Simulation summary

Within HSE06 hybrid DFT, ZnS in P4$_{2}$/mnm is found to have a cell volume V (Z = 4) of 167.5 Å³.

Within DFT (PBEsol), YIrGe in Pnma is found to have a unit cell volume (12 atoms) of 219.0 Å³.